Calculated properties

crystal & space group & system & measured & theory & remark & result \\
\hline
YGe$_{3}$(010) (Cmcm)/ZnSb(100) (Pbca) & - & - & - & r²SCAN+rVV10 & - & shortest distance across 2.74 Å; interface dipole -2.10 eV \\
RbBS$_{3}$ & P2$_{1}$/c & - & - & r²SCAN & - & mean Bader basin volume (Rb) 29.2 Å³; mean Bader basin volume (B) 3.6 Å³; mean Bader basin volume (S) 28.9 Å³ \\
HfZrP$_{2}$ & P6$_{3}$mc & - & - & r²SCAN & - & elastic constant (C11) 225 GPa; elastic constant (C12) 98.4 GPa; elastic constant (C13) 103 GPa; elastic constant (C33) 268 GPa; elastic constant (C44) 132 GPa \\
K3OI & Pm-3m & - & - & HSE & - & theoretical band gap 2.30 eV \\
Cd$_{2}$ZnO$_{3}$ & Imm2 & - & - & HSE06 + SOC & - & undoped Seebeck coefficient with scattering by density of states (900 K) -668 μV/K \\
Ba$_{2}$Cu$_{2}$CoO$_{2}$Se$_{2}$ & I4/mmm & - & - & PET-OMat-S (machine-learned potential) & - & lowest optical phonon at the zone centre (negative if imaginary) 25.07 cm⁻¹ \\
CaAgAlF$_{6}$ & P-31c & - & - & r²SCAN + SOC & - & valence spin splitting 0.00 meV; valence spin splitting coefficient α 0.00 eV Å; conduction spin splitting 0.00 meV; conduction spin splitting coefficient α 0.00 eV Å \\
MgCu$_{2}$Al & Fm-3m & - & - & r²SCAN & metallic, and in good metals electrons carry most of the heat & bulk over shear modulus 1.90; longitudinal sound speed 5.81 km/s; transverse sound speed 3.23 km/s; mean sound speed 3.60 km/s; Debye temperature 446 K; minimum lattice thermal conductivity 1.2 W/(m K) \\
film of SrF$_{2}$(111) (Fm-3m) on Ag$_{2}$O$_{3}$(010) (Fdd2), fit 2 & - & - & - & r²SCAN+rVV10 with HSE06 band edges & - & valence offset (film less substrate) -2.17 eV; conduction offset (film less substrate) 5.20 eV \\
Mg$_{6}$HgMnO$_{8}$ & P4/mmm & double counting: following, kelvin: 600 & - & PBEsol+DMFT at 600 K & - & magnetic ions' share of the states at the poorer edge of the gap by DMFT, taken as 0 if there is no gap or a wide band sets it 1 % \\
Cd$_{5}$MnBr$_{12}$ & C2/m & - & - & r²SCAN+U+rVV10 & - & Curie Weiss temperature -2.2 K \\
YPd$_{3}$Zn$_{2}$ & P6/mmm & - & - & r²SCAN & - & wavelength (dip in reflectance) 620 nm; reflectance (dip in reflectance) 58 % \\
RbBaPaSe$_{4}$ & I4mm & - & - & r²SCAN+rVV10 & - & hole mass (in the ab plane) 0.97 m_e; hole mass (along c) 0.52 m_e \\
V$_{3}$Mn$_{3}$Si$_{2}$ & R32 & - & - & r²SCAN & - & resistivity times mean free path along worst axis 14.7 ×10⁻¹⁶ Ω m²; spin polarisation of current -11 % \\
CsNp(SO$_{4}$)$_{2}$ & P2$_{1}$/c & - & - & HSE & - & theoretical band gap 4.10 eV \\
carbon dioxide & C2 & - & - & HSE & - & theoretical band gap 10.04 eV \\
Pm-3m MgAu(100) on R-3c IrF3(01-12), fit 2 & - & - & - & r²SCAN+rVV10 with HSE06 band edges & this method failed a lab check: a barrier's change between two metals on one substrate & electron barrier 2.07 eV; hole barrier 1.16 eV \\
TlPbBiS$_{3}$ & P2$_{1}$/m & - & - & r²SCAN shifted to the HSE06 gap + SOC & - & refractive index at long wavelengths 4.01; electronic permittivity 16.1; refractive index at 589 nm 4.42; birefringence at long wavelengths 0.124; birefringence at 589 nm 0.102; onset of direct absorption at 1 per μm 0.70 eV \\
Mo$_{3}$WO$_{12}$ & Cm & at a pressure of 2 GPa & - & PET-MAD-S 1.6 (machine-learned potential) & - & volume 13.9 Å³/atom \\
Rb$_{2}$K$_{2}$OI$_{2}$ & I4/mmm & F atom occupying an O lattice site, growth conditions most conducive to defect formation & - & r²SCAN+rVV10 with HSE06 band edges & further charges may be stable & formation energy with Fermi level in mid gap -0.38 eV \\
Mg$_{2}$ZnN$_{2}$ & I4/mmm & - & - & RPA@r²SCAN & - & formation energy -0.58 eV/atom \\
monoclinic indium orthoniobate & - & Na atom occupying an In lattice site, 1 out of 4 & - & GGA-PBEsol & - & substitution energy 4.02 eV \\
CoFBr & P2$_{1}$/m & using the CoFCl cell parameters & - & HISS & - & theoretical band gap 4.07 eV \\
Ti5ZnBi3 & P63/mcm & - & - & r²SCAN & - & quadrupole coupling size (Bi) 165 MHz; highest NQR line (Bi) 27.1 MHz \\
gallium orthoniobate & Pnc2 & - & - & optPBE-vdW & doubtful & hole mass (harmonic mean over directions) 2.567 m_e \\
Ba$_{6}$RhAg$_{2}$ & P2$_{1}$/c & - & - & r²SCAN & - & energy above hull 5 meV/atom; cohesive energy 2.82 eV/atom; density 4.71 g/cm³ \\
MgNiIr5CdB2 & Cmmm & - & - & r²SCAN+U & - & density 15.03 g/cm³; states at Fermi level 0.29 per eV per atom \\
Cs2Cd2Se2S & C2/m & - & - & r²SCAN+rVV10 shifted to the HSE06 gap & - & refractive index at 589 nm (at 21° from c) 2.28; refractive index at 589 nm (at 11° from a) 2.37; refractive index at 589 nm (along b) 2.40 \\
C14H15Br2NO & P-1 & - & - & r²SCAN+rVV10 & - & field gradient Vzz (O) -14.3 ×10²¹ V/m²; field gradient's asymmetry (O) 0.27; quadrupole coupling size (O) 8.88 MHz; highest NQR line (O) 2.63 MHz; field gradient Vzz (N) -8.51 ×10²¹ V/m²; field gradient's asymmetry (N) 0.14 \\
dihafnium nitride & Pnnm & - & - & r²SCAN+rVV10 & - & volume 15.2 Å³/atom \\
GaGeTe$_{3}$ & R3m & - & - & r²SCAN+D4 & - & formation energy -0.14 eV/atom \\
Ca12Al14O33 & I-4 & - & Ca12Al14O33 (I-43d): formation enthalpy = -19374 kJ/mol (298 K) & r²SCANh & - & formation energy -3.32 eV/atom \\